Within DFT (PBEsol), Ti2Pd3NiGe3 in Amm2 is found to have a V/N of 14.9 Å³ per atom.